Computed values

r²SCAN predicts that the (111) surface plane of orthorhombic Ca3InN3 (Cmcm) (Ca-terminated, with CaN beneath) has a surface energy of 1.1 J/m².